DFT results

Li7TaO6 (space group R3, rhombohedral)
functional: DFT (r2SCAN)
largest linear electro-optic coefficient: 0.97 pm/V
max. electro-optic FOM (n³r): 5.55 pm/V
maximum electro-optic figure of merit n³r/ε (ε along the field): 0.49 pm/V

half-Heusler VRuSb
functional: DFT (r2SCAN)
largest linear electro-optic coefficient: 1.31 pm/V
max. electro-optic FOM (n³r): 181 pm/V
maximum electro-optic figure of merit n³r/ε (ε along the field): 3.72 pm/V
refraction index: 5.169

Y2TeO6 (space group P212121, orthorhombic)
functional: DFT (r2SCAN)
largest linear electro-optic coefficient: 0.54 pm/V
max. electro-optic FOM (n³r): 3.87 pm/V
maximum electro-optic figure of merit n³r/ε (ε along the field): 0.32 pm/V